Calculations on triclinic Li2Cu2Mg2PH4Br9 (P1) with r²SCAN+U, scaled to measurement yield a Mn²⁺ luminescence energy from r2SCAN+U of 2.35 eV.